According to r2SCAN+rVV10, C10H12S4 in P-1, triclinic has a heat capacity C_v at 50 K of 65 J/(mol K), a heat capacity C_v at 100 K of 127 J/(mol K), a heat capacity C_v at 200 K of 211 J/(mol K), a heat capacity C_v at 298 K of 273 J/(mol K), a heat capacity C_v at 600 K of 411 J/(mol K) and a heat capacity C_v at 1000 K of 507 J/(mol K). At the r2SCAN level, Sc3Cu2Ga in P4/mmm shows a formation energy relative to the convex hull of 13 meV atom⁻¹, a crystal binding energy relative to isolated atoms of 4.19 eV/atom, a DOS(E_F) of 0.62 per eV per atom, a band value of the electronic specific heat coefficient of 8.82 mJ/(mol K²) and a theoretical density of 5.23 g/cm³.